DFT (r2SCAN) gives TmAuGe (space group P63mc) (remark: 4f levels left out) an energy above hull of 0.0 meV/atom, a states at Fermi level of 0.10 per eV per atom, an unenhanced Sommerfeld coefficient of 0.69 mJ/(mol K²), a density of 12.06 g/cm³ and a formation energy with spin-orbit coupling of -0.900 eV/atom.
r2SCAN+rVV10 gives Ag2CrTe4 (space group Imma) an energy above hull of 80 meV/atom, a cohesive energy of 3.00 eV/atom, a states at Fermi level of 0.52 per eV per atom, an unenhanced Sommerfeld coefficient of 8.61 mJ/(mol K²), a density of 6.72 g/cm³ and a formation energy with spin-orbit coupling of -0.131 eV/atom.
DFT (r2SCAN) predicts that Mo2CrSi (space group Ama2) has an energy above hull of 64 meV/atom, a cohesive energy of 5.08 eV/atom, a states at Fermi level of 0.48 per eV per atom, an unenhanced Sommerfeld coefficient of 4.52 mJ/(mol K²) and a density of 8.25 g/cm³.
DFT (r2SCAN) predicts that Mn3Ge (space group Pmmn) has an energy above hull of 24 meV/atom, a states at Fermi level of 0.54 per eV per atom, an unenhanced Sommerfeld coefficient of 5.08 mJ/(mol K²) and a density of 7.23 g/cm³. When Mn3Ge (phase not stated) is measured, the Sommerfeld coefficient is 22.48 mJ/(mol K²) (single crystal, fit over 2-15 K, low-temperature specific heat).
DFT (r2SCAN) gives Ti2MnNiPt2Ga2 (space group P-4m2) an energy above hull of 84 meV/atom, a cohesive energy of 4.96 eV/atom, a states at Fermi level of 0.61 per eV per atom, an unenhanced Sommerfeld coefficient of 11.52 mJ/(mol K²), a density of 10.76 g/cm³ and a formation energy with spin-orbit coupling of -0.668 eV/atom.
r2SCAN+rVV10 gives SrCoSi (space group P4/nmm) an energy above hull of 0.0 meV/atom, a cohesive energy of 4.34 eV/atom, a states at Fermi level of 0.47 per eV per atom, an unenhanced Sommerfeld coefficient of 3.33 mJ/(mol K²) and a density of 4.30 g/cm³.
DFT (r2SCAN) gives Zr3Ti3GeSi2 (space group P-62m) an energy above hull of 26 meV/atom, a cohesive energy of 5.75 eV/atom, a states at Fermi level of 0.57 per eV per atom, an unenhanced Sommerfeld coefficient of 12.15 mJ/(mol K²) and a density of 5.67 g/cm³.
DFT (r2SCAN) gives Ti2CrCoPt2Al2 (space group P-4m2) an energy above hull of 33 meV/atom, a cohesive energy of 5.27 eV/atom, a states at Fermi level of 0.37 per eV per atom, an unenhanced Sommerfeld coefficient of 6.96 mJ/(mol K²), a density of 9.69 g/cm³ and a formation energy with spin-orbit coupling of -0.754 eV/atom.
DFT (r2SCAN) predicts that ordered YNbGe0.5Si0.5 (space group P4mm) has an energy above hull of 13 meV/atom, a cohesive energy of 5.68 eV/atom, a states at Fermi level of 0.33 per eV per atom, an unenhanced Sommerfeld coefficient of 2.37 mJ/(mol K²) and a density of 6.11 g/cm³.
DFT (r2SCAN) predicts that BiCoSe2 (space group R-3m) has an energy above hull of 69 meV/atom, a cohesive energy of 3.29 eV/atom, a states at Fermi level of 0.16 per eV per atom, an unenhanced Sommerfeld coefficient of 1.52 mJ/(mol K²), a density of 7.84 g/cm³ and a formation energy with spin-orbit coupling of -0.266 eV/atom.
DFT (r2SCAN) predicts that Ag3Zn2 (space group C2/c) has an energy above hull of 17 meV/atom, a cohesive energy of 2.34 eV/atom, a states at Fermi level of 0.26 per eV per atom, an unenhanced Sommerfeld coefficient of 3.05 mJ/(mol K²) and a density of 9.48 g/cm³.
DFT (r2SCAN) predicts that CaLaNi2P2 (space group P-3m1) has an energy above hull of 0.0 meV/atom, a cohesive energy of 4.84 eV/atom, a states at Fermi level of 0.33 per eV per atom, an unenhanced Sommerfeld coefficient of 4.68 mJ/(mol K²) and a density of 5.38 g/cm³.
DFT (r2SCAN) gives ScTiZn2 (space group P4/mmm) an energy above hull of 32 meV/atom, a cohesive energy of 3.22 eV/atom, a states at Fermi level of 0.40 per eV per atom, an unenhanced Sommerfeld coefficient of 3.80 mJ/(mol K²) and a density of 5.48 g/cm³.
r2SCAN+U gives Li4NiRhO6 (space group C2) an energy above hull of 5 meV/atom, a states at Fermi level of 0.07 per eV per atom, an unenhanced Sommerfeld coefficient of 1.9 mJ/(mol K²) and a density of 4.68 g/cm³.
DFT (r2SCAN) gives Nb3Zn (space group Pm-3n) an energy above hull of 73 meV/atom, a cohesive energy of 5.21 eV/atom, a states at Fermi level of 1.08 per eV per atom, an unenhanced Sommerfeld coefficient of 10.24 mJ/(mol K²) and a density of 8.37 g/cm³.
DFT (r2SCAN) predicts that Gd2Pt (space group Pnma) has an energy above hull of 10 meV/atom, a cohesive energy of 5.49 eV/atom, a states at Fermi level of 0.85 per eV per atom, an unenhanced Sommerfeld coefficient of 6.03 mJ/(mol K²), a density of 10.97 g/cm³ and a formation energy with spin-orbit coupling of -0.910 eV/atom.
r2SCAN+rVV10 predicts that SrAgTe2 (space group I4/mmm) has an energy above hull of 63 meV/atom, a cohesive energy of 3.52 eV/atom, a states at Fermi level of 0.11 per eV per atom, an unenhanced Sommerfeld coefficient of 1.08 mJ/(mol K²), a density of 6.49 g/cm³ and a formation energy with spin-orbit coupling of -0.983 eV/atom.
r2SCAN+U predicts that Ag7CrF12 (space group R-3) has an energy above hull of 66 meV/atom, a states at Fermi level of 0.29 per eV per atom, an unenhanced Sommerfeld coefficient of 13.4 mJ/(mol K²) and a density of 5.90 g/cm³.
DFT (r2SCAN) predicts that Hf2RuB2 (space group P4/mbm) has an energy above hull of 83 meV/atom, a cohesive energy of 7.19 eV/atom, a states at Fermi level of 0.27 per eV per atom, an unenhanced Sommerfeld coefficient of 3.15 mJ/(mol K²), a density of 12.51 g/cm³ and a formation energy with spin-orbit coupling of -0.909 eV/atom.
DFT (r2SCAN) predicts that Hf4Cu2O (space group Fd-3m) has an energy above hull of 12 meV/atom, a cohesive energy of 6.08 eV/atom, a states at Fermi level of 0.59 per eV per atom, an unenhanced Sommerfeld coefficient of 9.66 mJ/(mol K²), a density of 12.79 g/cm³ and a formation energy with spin-orbit coupling of -0.926 eV/atom.
DFT (r2SCAN) gives RuPdGa2 (space group Fm-3m) an energy above hull of 82 meV/atom, a cohesive energy of 4.47 eV/atom, a states at Fermi level of 0.41 per eV per atom, an unenhanced Sommerfeld coefficient of 3.84 mJ/(mol K²) and a density of 10.38 g/cm³.
DFT (r2SCAN) predicts that Ca2AuAl (space group Amm2) has an energy above hull of 64 meV/atom, a cohesive energy of 3.33 eV/atom, a states at Fermi level of 0.75 per eV per atom, an unenhanced Sommerfeld coefficient of 7.04 mJ/(mol K²), a density of 4.71 g/cm³ and a formation energy with spin-orbit coupling of -0.557 eV/atom.
r2SCAN+rVV10 predicts that La4SbSe3 (space group I4/mmm) has an energy above hull of 16 meV/atom, a cohesive energy of 5.55 eV/atom, a states at Fermi level of 0.53 per eV per atom, an unenhanced Sommerfeld coefficient of 9.92 mJ/(mol K²), a density of 6.35 g/cm³ and a formation energy with spin-orbit coupling of -2.075 eV/atom.
DFT (r2SCAN) gives Ba2Mg3Ag2 (space group C2/m) an energy above hull of 67 meV/atom, a cohesive energy of 2.27 eV/atom, a states at Fermi level of 0.58 per eV per atom, an unenhanced Sommerfeld coefficient of 9.59 mJ/(mol K²) and a density of 4.38 g/cm³.